Computed values

GFN1-xTB (tight binding) gives wurtzite germanium carbide in No. 186 (at 1.5 GPa) a volume of 12.3 Å3/atom. GGA-PBEsol gives hexagonal CuNi2LiB2 in No. 180 a mass per unit volume of 6.02 g/cc and a Fermi-level density of states of 0.20 per eV per atom. r²SCAN gives PbBr2 in Pnnm a mass per unit volume of 5.44 g/cc, an E_hull (compound itself excluded from the hull) of 23 meV atom⁻¹ and a cohesive energy of 2.87 eV per atom. As measured, PbBr2 (Pnma) has a density of 6.66 g/cm³ (298 K) and a cohesive energy of 2.4 eV per atom. r²SCAN+rVV10 gives hexagonal AuThSi in No. 187 a width of the photon-energy range with indefinite permittivity of 0.00 eV, a chroma in the L*a*b* color space of 3, a L* value of 73, a CIELAB red–green component of -2, a b* component in CIE L*a*b* color space of 1 and a minimum ħω_p over polarizations of 3.34 eV. r²SCAN+rVV10 gives NiAs-type manganese telluride a maximum atomic magnetic moment μ_max of 4.35 μB, a net magnetization of 0.00 T and an energy change from FM to the most stable non-FM ordering of -163 meV per magnetic atom. Experiment gives it an ordered moment of 5 μB (NiAs type, for Mn). r²SCAN+U predicts that Rb2LiFeF6 in Fm-3m has a mass per unit volume of 4.19 g/cc and an E_hull (compound itself excluded from the hull) of -8 meV atom⁻¹. PET-MAD-S 1.6 (machine-learned potential) gives antifluorite lithium selenide (+2% uniaxial strain along [111], other dimensions held) a ΔE vs. the undeformed cell of 1.643 meV atom⁻¹ and an applied uniaxial stress (σ > 0 for tension) of 1.402 GPa. phonons alone in PBEsol, at 300 K predicts that delta-titanium nitride has an electron mean free path at room temperature of 4.4 nm.